Simulation summary

Q: What does HSE06, on the structure from r2SCAN, of the electrons alone, at long wavelengths give for O6 Ru1 Ti1 Y1 (C2/m)?
A: The refractive index n is 2.322 and the birefringence δ is 0.422.

Task: estimate the PBE+D3 result for rock-salt calcium monoselenide (Fm-3m) (remark: of the electrons alone, at long wavelengths).
Answer: refractive index n 2.39 and birefringence δ 0.000
In the lab, it shows a refractive index of 2.274 (B1, at 589 nm).

Q: What does RPBE give for rock-salt CaS (Fm-3m) (remark: of the electrons alone, at long wavelengths)?
A: The refractive index n is 2.19 and the birefringence δ is 0.000.

Q: What does HSE06 hybrid DFT give for fergusonite lanthanum orthoniobate (C2/c) (remark: of the electrons alone, at long wavelengths)?
A: The refractive index n is 2.01 and the birefringence δ is 0.0453.
Experimentally, LaNbO4 (C2/c) has a refractive index of 2.087 (at 589 nm, least principal value).

Q: What does r2SCAN+U with independent particles and r2SCAN+U's gap, at 589 nm give for chromium sesquioxide (Cr<sub>2</sub>O<sub>3</sub>) (R-3c) (using the r2SCAN+U-optimized structure)?
A: The refractive index n is 2.61 and the birefringence δ is 0.0628.
Experimentally, Cr2O3 (R-3c) has a refractive index of 2.5 (at 671 nm).

Q: What does HSEsol give for double perovskite Ca<sub>2</sub>AlTaO<sub>6</sub> (remark: of the electrons alone, at long wavelengths)?
A: The refractive index n is 1.96 and the birefringence δ is 0.0127.

Q: What does r2SCAN+rVV10 with independent particles and G0W0's gap, at 589 nm give for aluminium antimonide (AlSb) (F-43m) (lattice parameters and atomic positions from r2SCAN+rVV10)?
A: The refractive index n is 3.54 and the birefringence δ is 0.000.
As measured, it has a refractive index of 3.4 (zincblende, at 785 nm).

Task: estimate the r2SCANh result for chalcopyrite zinc silicon diarsenide (remark: of the electrons alone, at long wavelengths).
Answer: refractive index n 3.20 and birefringence δ 0.0259
Experimentally, ZnSiAs2 (I-42d) has a refractive index of 3.19 (chalcopyrite, at 10600 nm).